With r²SCAN+rVV10, we obtain for melt-quenched amorphous germanium-antimony-tellurium-selenium (18 at.% Ge, 34 at.% Sb, 23 at.% Te and 25 at.% Se) (remark: a learned potential made the glass) a vibrational contribution to the entropy at 300 K of 5.52 k_B per atom and an E_ZPE of 20.9 meV per atom.
Calculations on amorphous cobalt-tantalum-phosphorus (77 at.% Co, 14 at.% Ta and 9 at.% P) with r2SCAN meta-GGA (remark: a learned potential made the glass; some cells are partly ordered) yield a vibrational contribution to the entropy at 300 K of 3.63 k_B per atom and an E_ZPE of 36.8 meV per atom.
Calculations on amorphous cobalt-chromium-boron (52 at.% Co, 20 at.% Cr and 28 at.% B) with r2SCAN meta-GGA (remark: a learned potential made the glass) yield a vibrational contribution to the entropy at 300 K of 2.72 k_B per atom and an E_ZPE of 54.9 meV per atom.
Calculations on amorphous Ta52Ba19Ti17Nb12 oxide with r²SCAN+rVV10 (remark: a learned potential made the glass) yield a vibrational contribution to the entropy at 300 K of 2.57 k_B per atom and an E_ZPE of 68.7 meV per atom.
With r²SCAN+rVV10, we obtain for melt-quenched amorphous Si34Zr3.4O38.2N24.4 (remark: a learned potential made the glass) a vibrational contribution to the entropy at 300 K of 1.52 k_B per atom and an E_ZPE of 105 meV per atom.
With r²SCAN+rVV10, we obtain for melt-quenched amorphous Al-Si-O (cation ratio Al:Si = 56:44) (remark: a learned potential made the glass) a vibrational contribution to the entropy at 300 K of 1.65 k_B per atom and an E_ZPE of 97.4 meV per atom.
Calculations on melt-quenched amorphous La-Hf-Al-O (cation ratio La:Hf:Al = 37:34:29) with r²SCAN+rVV10 (remark: a learned potential made the glass) yield a vibrational contribution to the entropy at 300 K of 2.51 k_B per atom and an E_ZPE of 67.1 meV per atom.
With r²SCAN+rVV10, we obtain for melt-quenched amorphous SiC0.667 (ρ = 2.468 g/cm³) (remark: a learned potential made the glass) a vibrational contribution to the entropy at 300 K of 1.58 k_B per atom and an E_ZPE of 88.4 meV per atom.
Calculations on melt-quenched amorphous Si0.291C0.709:H (14 at.% H, ρ = 2.290 g/cm³) with r²SCAN+rVV10 (remark: a learned potential made the glass) yield a vibrational contribution to the entropy at 300 K of 1.050 k_B per atom and an E_ZPE of 150 meV per atom.
Calculations on melt-quenched amorphous germanium-tellurium-sulfur (15 at.% Ge, 50 at.% Te and 35 at.% S) with r²SCAN+rVV10 (remark: a learned potential made the glass; the alloy has partly unmixed) yield a vibrational contribution to the entropy at 300 K of 4.97 k_B per atom and an E_ZPE of 29.1 meV per atom.
With r²SCAN+rVV10, we obtain for melt-quenched amorphous Si39.6Al3O5.2N52.3 (remark: a learned potential made the glass) a vibrational contribution to the entropy at 300 K of 1.21 k_B per atom and an E_ZPE of 111 meV per atom.
With r²SCAN+rVV10, we obtain for melt-quenched amorphous arsenic-selenium (49 at.% As and 51 at.% Se) (remark: a learned potential made the glass) a vibrational contribution to the entropy at 300 K of 4.97 k_B per atom and an E_ZPE of 26.5 meV per atom.
With r²SCAN+rVV10, we obtain for melt-quenched amorphous (Al0.57Bi0.43)2O3 (remark: a learned potential made the glass) a vibrational contribution to the entropy at 300 K of 2.47 k_B per atom and an E_ZPE of 72.6 meV per atom.
With r²SCAN+rVV10, we obtain for amorphous Zn38Sn33In29 oxide (remark: a learned potential made the glass) a vibrational contribution to the entropy at 300 K of 2.63 k_B per atom and an E_ZPE of 62.2 meV per atom.
Calculations on melt-quenched amorphous ITO (Sn:In = 72:28) with r²SCAN+rVV10 (remark: a learned potential made the glass) yield a vibrational contribution to the entropy at 300 K of 2.44 k_B per atom and an E_ZPE of 66.8 meV per atom.
Calculations on melt-quenched amorphous silver-germanium-tellurium (19 at.% Ag, 20 at.% Ge and 61 at.% Te) with r²SCAN+rVV10 (remark: a learned potential made the glass) yield a vibrational contribution to the entropy at 300 K of 5.85 k_B per atom and an E_ZPE of 18.5 meV per atom.
Calculations on amorphous zirconium-aluminum-nickel (55 at.% Zr, 27 at.% Al and 18 at.% Ni) with r2SCAN meta-GGA (remark: a learned potential made the glass) yield a vibrational contribution to the entropy at 300 K of 4.03 k_B per atom and an E_ZPE of 32.5 meV per atom.
Calculations on melt-quenched amorphous Sn-Ge-In-Ga-O (cation ratio Sn:Ge:In:Ga = 31:28:22:19) with r²SCAN+rVV10 (remark: a learned potential made the glass) yield a vibrational contribution to the entropy at 300 K of 2.37 k_B per atom and an E_ZPE of 70.8 meV per atom.
With r²SCAN+rVV10, we obtain for melt-quenched amorphous Hf-Zr-Y-Sc-O (cation ratio Hf:Zr:Y:Sc = 36:28:20:16) (remark: a learned potential made the glass) a vibrational contribution to the entropy at 300 K of 2.38 k_B per atom and an E_ZPE of 66.2 meV per atom.
With r²SCAN+rVV10, we obtain for melt-quenched amorphous Al-Hf-Ta-O (cation ratio Al:Hf:Ta = 60:31:9) (remark: a learned potential made the glass) a vibrational contribution to the entropy at 300 K of 1.96 k_B per atom and an E_ZPE of 81.0 meV per atom.
Calculations on amorphous cobalt-tungsten-boron (61 at.% Co, 5 at.% W and 34 at.% B) with r2SCAN meta-GGA (remark: a learned potential made the glass) yield a vibrational contribution to the entropy at 300 K of 2.67 k_B per atom and an E_ZPE of 57.9 meV per atom.
With r²SCAN+rVV10, we obtain for melt-quenched amorphous germanium-arsenic-tellurium (27 at.% Ge, 19 at.% As and 54 at.% Te) (remark: a learned potential made the glass) a vibrational contribution to the entropy at 300 K of 5.44 k_B per atom and an E_ZPE of 22.0 meV per atom.
With r²SCAN+rVV10, we obtain for melt-quenched amorphous arsenic-antimony-sulfur (8 at.% As, 60 at.% Sb and 32 at.% S) (remark: a learned potential made the glass) a vibrational contribution to the entropy at 300 K of 5.03 k_B per atom and an E_ZPE of 25.8 meV per atom.
With r²SCAN+rVV10, we obtain for melt-quenched amorphous germanium-antimony-tellurium (17 at.% Ge, 8 at.% Sb and 75 at.% Te) (remark: a learned potential made the glass) a vibrational contribution to the entropy at 300 K of 5.93 k_B per atom and an E_ZPE of 18.3 meV per atom.
With r²SCAN+rVV10, we obtain for melt-quenched amorphous Si0.708N0.292:H (35 at.% H, ρ = 1.956 g/cm³) (remark: a learned potential made the glass) a vibrational contribution to the entropy at 300 K of 1.49 k_B per atom and an E_ZPE of 133 meV per atom.
With r²SCAN+rVV10, we obtain for amorphous C43Si31H26 at 1.889 g/cm³ (remark: a learned potential made the glass) a vibrational contribution to the entropy at 300 K of 1.046 k_B per atom and an E_ZPE of 152 meV per atom.
With r2SCAN meta-GGA, we obtain for amorphous zirconium-cobalt-iron (66.7 at.% Zr, 16.6 at.% Co and 16.6 at.% Fe) (remark: a learned potential made the glass) a vibrational contribution to the entropy at 300 K of 4.56 k_B per atom and an E_ZPE of 26.1 meV per atom.
With r²SCAN+rVV10, we obtain for melt-quenched amorphous SiC0.45N0.217 (ρ = 2.200 g/cm³) (remark: a learned potential made the glass) a vibrational contribution to the entropy at 300 K of 1.68 k_B per atom and an E_ZPE of 87.8 meV per atom.
With r2SCAN meta-GGA, we obtain for amorphous iron-niobium-silicon-boron (76 at.% Fe, 2 at.% Nb, 13 at.% Si and 9 at.% B) (remark: a learned potential made the glass) a vibrational contribution to the entropy at 300 K of 3.18 k_B per atom and an E_ZPE of 44.3 meV per atom.
Calculations on melt-quenched amorphous selenium with r²SCAN+rVV10 (remark: a learned potential made the glass) yield a vibrational contribution to the entropy at 300 K of 5.46 k_B per atom and an E_ZPE of 23.8 meV per atom.
Calculations on melt-quenched amorphous Zn-Sn-Ga-O (cation ratio Zn:Sn:Ga = 64:31:5) with r²SCAN+rVV10 (remark: a learned potential made the glass) yield a vibrational contribution to the entropy at 300 K of 2.62 k_B per atom and an E_ZPE of 62.4 meV per atom.
Calculations on melt-quenched amorphous Hf33.9Mg6.5O30.4N29.2 with r²SCAN+rVV10 (remark: a learned potential made the glass) yield a vibrational contribution to the entropy at 300 K of 2.45 k_B per atom and an E_ZPE of 67.9 meV per atom.